SrWO₄ (C2/c), Rh_{W}, 1/4 substitution
functional: r2SCAN+rVV10
M_tot per cell: 1 μ_B
largest on-site spin moment: 0.382 μ_B

ZrGeO₄ (C2/c), Mn_{Zr}, 1/4 substitution
functional: r²SCAN
M_tot per cell: 2.999 μ_B
largest on-site spin moment: 3.005 μ_B

Mg6NiO8 (Fm-3m), neutral Mg vacancy, 30-atom cell
functional: r²SCAN
M_tot per cell: 2 μ_B
largest on-site spin moment: 0.291 μ_B

Ta₂RuNiSi₂ (R3m), v_{Ta}[0] (next to 1 Ni and 3 Ru), 24 atoms/cell
functional: DFT-LDA
remark: doubtful
M_tot per cell: 0.393 μ_B
largest on-site spin moment: 0.075 μ_B

Sr₂CuSi₂O₇ (P-42₁m), In_{Cu}, 1/4 substitution
functional: r²SCAN
M_tot per cell: 2 μ_B
largest on-site spin moment: 0.572 μ_B

Li₂VGeO₅ (P4/nmm), Bi_{Ge}, 1/4 substitution
functional: BEEF-vdW
M_tot per cell: 3 μ_B
largest on-site spin moment: 0.738 μ_B

β-Li₃TaO₄, Ge_{Ta}, 1/4 substitution
functional: r2SCAN+D3(BJ)-ATM
M_tot per cell: 1 μ_B
largest on-site spin moment: 0.443 μ_B

GdNbO₄ (C2/c), H_{O} (4-fold site), 12.5% H substitution
functional: r²SCAN
M_tot per cell: 15 μ_B
largest on-site spin moment: 6.930 μ_B

α-Bi₂Se₃, Ti_{Bi}, 1/14 substitution
functional: r²SCAN
M_tot per cell: 0.991 μ_B
largest on-site spin moment: 0.873 μ_B

ramsdellite-type TiO₂, Rh_{Ti}, 1/8 substitution
functional: GGA-PBEsol
M_tot per cell: 1 μ_B
largest on-site spin moment: 0.500 μ_B

monoclinic Ga2S3 (Cc), Li substituting for Ga (site 1 of 2), 1 in 24
functional: GGA-PBEsol
remark: doubtful: the moment doesn't fit the electron count, so bands are partly filled on this k-mesh
M_tot per cell: 0.910 μ_B
largest on-site spin moment: 0.320 μ_B

HfZr4Se10 (C2/m), neutral Se vacancy (site 1 of 5), 30-atom cell
functional: optB88-vdW
remark: doubtful
M_tot per cell: 0.289 μ_B
largest on-site spin moment: 0.035 μ_B

SiC (P3m1), Re_{Si} (site 1 of 5), 1/20 substitution
functional: DFT-LDA
remark: doubtful
M_tot per cell: 0.000 μ_B
largest on-site spin moment: 0.000 μ_B

Fe₂TlS₃ (Cmcm), v_{S}[0] (4-fold site), 24 atoms/cell
functional: LAK
remark: doubtful: the cells may be in different spin or electronic states, so their differences needn't come from the stated change
M_tot per cell: 29.72 μ_B

Sc₂MnTeO₈ (Cmmm), Se_{Te}, 1/4 substitution
functional: GGA-PBEsol
M_tot per cell: 12 μ_B
largest on-site spin moment: 2.504 μ_B

RbCN₅O₂ (P1), Ba_{Rb}, 1/4 substitution
functional: TASK
M_tot per cell: 0.998 μ_B
largest on-site spin moment: 0.242 μ_B

YSc₂AlO₆ (R3), Sn_{Al}, 1/4 substitution
functional: AM05
M_tot per cell: 1 μ_B
largest on-site spin moment: 0.159 μ_B

Ag₂In₂GeSe₆ (Cc), vanadium-on-germanium substitution, 1/4 substitution
functional: r2SCAN+D3(BJ)
M_tot per cell: 1 μ_B
largest on-site spin moment: 1.049 μ_B

epsilon-InSe, Re_{In} (site 1 of 2), 6.25% Re substitution
functional: r2SCAN+rVV10
remark: doubtful
M_tot per cell: 0.000 μ_B
largest on-site spin moment: 0.000 μ_B

CaMn2Bi2 (P-3m1), Fe substituting for Mn, 1 in 12
functional: GGA-PBEsol
remark: doubtful: the moment doesn't fit the electron count, so bands are partly filled on this k-mesh
M_tot per cell: 1.223 μ_B
largest on-site spin moment: 3.912 μ_B